Simulation summary

With r²SCAN, we obtain for ZrRhGa (space group P-62m) an energy above hull (E_hull) of 0.0 meV atom⁻¹, a cohesive energy (E_coh) of 5.55 eV/atom, a D(E_F) of 0.59 per eV per atom, a γ_bare of 4.17 mJ/(mol K²) and a calculated density of 8.65 g/cm³.
With r²SCAN, we obtain for Ag4SiO4 (space group P4_2/n) a vibrational contribution to the entropy at 50 K of 50.4 J/(mol K), a vibrational contribution to the entropy at 100 K of 112.5 J/(mol K), a vibrational contribution to the entropy at 200 K of 201.6 J/(mol K), a vibrational contribution to the entropy at 298 K of 267.3 J/(mol K), a vibrational contribution to the entropy at 600 K of 403.2 J/(mol K) and a vibrational contribution to the entropy at 1000 K of 512.1 J/(mol K).